[DFT (r2SCAN)] Ge(110) with a ReSi overlayer: interfacial energy = 1.51 J m⁻²
[DFT (r2SCAN)] BeTe(110) with a Sc3RuC4 overlayer: interfacial energy = -0.49 J m⁻²
[DFT (r2SCAN)] Ge(111) with a W5Si3 overlayer: interfacial energy = 1.38 J m⁻²
[DFT (r2SCAN)] ZnTe(110) with a La2Ni3 overlayer: interfacial energy = -1.26 J m⁻²
[DFT (r2SCAN)] β-Ga2O3(001) with a Hf3Si2 overlayer: interfacial energy = -2.03 J m⁻²
[DFT (r2SCAN)] BeTe(110) with a Ru overlayer: interfacial energy = 1.76 J m⁻²
[DFT (r2SCAN)] InAs(001) with a Mo2C overlayer: interfacial energy = 1.30 J m⁻²
[DFT (r2SCAN)] InGaP2(001) with an IrSn2 overlayer: interfacial energy = 0.75 J m⁻²